With r²SCAN+U, we obtain for SnVO5P (P-1, triclinic) a Sn 5s PDOS per atom integrated over occupied states of 1.7, a tin 5s band centre (filled states only, valence band top at zero) of -4.58 eV, a Sn 5p PDOS per atom integrated over occupied states of 1.1, a tin 5p band centre (filled states only, valence band top at zero) of -4.67 eV, a V 3d PDOS per atom integrated over occupied states of 3.1 and a vanadium 3d band centre (filled states only, valence band top at zero) of -2.69 eV.
Calculations on C9H4Ag2N2O3 (C2/c, monoclinic) with r²SCAN+rVV10 shifted to the HSE06 gap yield a theoretical optical absorption onset relative to E_g of 0.01 eV, an absorption threshold for vertical transitions at α = 10 μm⁻¹ of 3.44 eV, an α_direct at λ = 589 nm of 0.00 per μm and a photovoltaic efficiency limit of a 0.5 μm film from direct optical transitions of 12.0 %.
Calculations on AgLuOTe (P4/nmm, tetragonal) with r2SCAN meta-GGA yield an O 2p PDOS per atom integrated over occupied states of 4.9, an oxygen 2p band centre (filled states only, valence band top at zero) of -4.62 eV, a Te 5s PDOS per atom integrated over occupied states of 1.8, a tellurium 5s band centre (filled states only, valence band top at zero) of -11.36 eV, a Te 5p PDOS per atom integrated over occupied states of 4.7 and a tellurium 5p band centre (filled states only, valence band top at zero) of -2.66 eV.
Calculations on Pt4Y3Ca2 (P21/c, monoclinic) with r2SCAN meta-GGA yield a mean Ca Bader volume of 14.6 Å3, a mean Y Bader volume of 15.6 Å3 and a mean Pt Bader volume of 34.1 Å3.
Calculations on Mo4W3 (I4/mmm, tetragonal) with r2SCAN meta-GGA yield a ⟨q_Bader⟩(W) of -0.08 e and a ⟨q_Bader⟩(Mo) of 0.06 e.
Calculations on RuZr3Hf3Sb2 (P-62m, hexagonal) with HSE06 hybrid DFT yield a mean density of states in a window of roughly ±0.2 eV centred on E_F of 0.560 states/eV per atom.
With r²SCAN+rVV10, we obtain for Hg4Te3S (R3m, rhombohedral) a S 3p PDOS per atom integrated over occupied states of 5.0 and a mean energy of the filled sulfur 3p states measured from the Fermi level of -3.10 eV.
Calculations on AlGaInBAs4 (I-4, tetragonal) with DFT (PBEsol) (remark: doubtful) yield a mean clamped-ion dielectric constant of 13.07 and a static refractive index n(0) averaged over directions of 3.616.